First-principles data

Crystal; Symmetry; Method; Result
PbGaO(BO3); Pnma, orthorhombic; r2SCAN meta-GGA; "Froehlich coupling parameter of the electron polaron 2.64; polaron binding energy E_pol (electron) 151 meV; conduction-band polaron mass 1.5 m₀; α_h 4.83; hole polaron binding energy 288 meV; mean longitudinal optical phonon energy 56 meV"
LiBeSb; P63mc; r2SCAN meta-GGA; "Froehlich coupling parameter of the electron polaron 0.354; polaron binding energy E_pol (electron) 14 meV; conduction-band polaron mass 0.38 m₀; α_h 0.257; hole polaron binding energy 10 meV; m_pol (holes) 0.23 m₀"
Ba6PtS5; C2/m; r²SCAN+rVV10 and r²SCAN; "Froehlich coupling parameter of the electron polaron 3.25; polaron binding energy E_pol (electron) 97 meV; conduction-band polaron mass 2.9 m₀; mean longitudinal optical phonon energy 29 meV"
Cd4Be3Si3O12Te; P-43n, cubic; r2SCAN meta-GGA; "Froehlich coupling parameter of the electron polaron 1.86; polaron binding energy E_pol (electron) 97 meV; conduction-band polaron mass 0.54 m₀; mean longitudinal optical phonon energy 51 meV"
scheelite-type NaTcO4; I41/a, tetragonal; r2SCAN meta-GGA; "Froehlich coupling parameter of the electron polaron 6.47; α_h 7.61; mean longitudinal optical phonon energy 38 meV"
NdS2 (neodymium sulfide); P21/c, monoclinic; r2SCAN meta-GGA; "Froehlich coupling parameter of the electron polaron 0.918; polaron binding energy E_pol (electron) 29 meV; conduction-band polaron mass 0.45 m₀; α_h 1.23; hole polaron binding energy 39 meV; m_pol (holes) 0.68 m₀"
Lu2(CN2)3; R-3c, rhombohedral; r2SCAN meta-GGA; "Froehlich coupling parameter of the electron polaron 3.56; polaron binding energy E_pol (electron) 223 meV; mean longitudinal optical phonon energy 60 meV"
BaLa2O4 (barium lanthanum oxide); Fd-3m, cubic; r2SCAN meta-GGA; "Froehlich coupling parameter of the electron polaron 2.43; polaron binding energy E_pol (electron) 144 meV; conduction-band polaron mass 0.86 m₀; α_h 4.00; hole polaron binding energy 242 meV; m_pol (holes) 3.7 m₀"
TaOI2; C2/m, monoclinic; r²SCAN+rVV10 and r²SCAN; "Froehlich coupling parameter of the electron polaron 1.79; polaron binding energy E_pol (electron) 68 meV; conduction-band polaron mass 1.3 m₀; α_h 2.84; hole polaron binding energy 126 meV; mean longitudinal optical phonon energy 39 meV"
Ba4As2O; I4mm, tetragonal; r²SCAN+rVV10 and r²SCAN; "Froehlich coupling parameter of the electron polaron 1.44; polaron binding energy E_pol (electron) 31 meV; conduction-band polaron mass 0.36 m₀; α_h 1.77; hole polaron binding energy 38 meV; m_pol (holes) 0.61 m₀"
MgBeSi2P4; I-4; r2SCAN meta-GGA; "Froehlich coupling parameter of the electron polaron 0.208; polaron binding energy E_pol (electron) 13 meV; conduction-band polaron mass 0.40 m₀; α_h 0.295; hole polaron binding energy 18 meV; m_pol (holes) 0.75 m₀"
orthorhombic antiperovskite Ca3AsN; -; r2SCAN meta-GGA; "Froehlich coupling parameter of the electron polaron 1.20; polaron binding energy E_pol (electron) 47 meV; conduction-band polaron mass 0.50 m₀; α_h 1.21; hole polaron binding energy 48 meV; m_pol (holes) 0.53 m₀"
ordered Sc0.25Ga0.75N; Cm, monoclinic; r2SCAN meta-GGA; "Froehlich coupling parameter of the electron polaron 0.482; polaron binding energy E_pol (electron) 43 meV; conduction-band polaron mass 0.24 m₀; α_h 1.38; hole polaron binding energy 125 meV"
intermetallic TiIrZnAl; F-43m, cubic; r2SCAN meta-GGA; "Froehlich coupling parameter of the electron polaron 0.594; polaron binding energy E_pol (electron) 14 meV; conduction-band polaron mass 1.4 m₀; α_h 0.463; hole polaron binding energy 11 meV; m_pol (holes) 0.92 m₀"
Na4OI2; I4/mmm; r2SCAN meta-GGA; "Froehlich coupling parameter of the electron polaron 2.13; polaron binding energy E_pol (electron) 60 meV; conduction-band polaron mass 0.44 m₀; α_h 7.84; mean longitudinal optical phonon energy 27 meV"
LaAlWO6 (lanthanum aluminum tungsten oxide); P312, trigonal; r2SCAN meta-GGA; "Froehlich coupling parameter of the electron polaron 3.65; polaron binding energy E_pol (electron) 245 meV; conduction-band polaron mass 3.1 m₀; mean longitudinal optical phonon energy 64 meV"